First-principles data

Within r2SCAN, Na$_{3}$Pa$_{2}$TaN$_{6}$ in C2/m is found to have a cell volume per atom of 14 Å³/atom.
Within r2SCAN+SOC, CdCo$_{2}$P$_{2}$ in I4/mmm ((100)-plane biaxial strain: +1.5%) is found to have a cell volume per atom of 13 Å³/atom.
Within TM, LiRh2Si in Immm is found to have a cell volume per atom of 12 Å³/atom.
Within r2SCAN, Bi2SbSe5 in C2/m is found to have a cell volume per atom of 32 Å³/atom.
MgZrSe3 in P21/m was studied in r2SCAN+rVV10, where its cell volume per atom equals 24 Å³/atom.
VPd$_{2}$Cd in Cmmm was studied in PBEsol, where its cell volume per atom equals 15 Å³/atom.
CaAg2GeS4 in I222 was studied in PBEsol, where its cell volume per atom equals 21 Å³/atom.
Rb4Au4Se2TeS in Imm2 was studied in LDA, where its cell volume per atom equals 30 Å³/atom.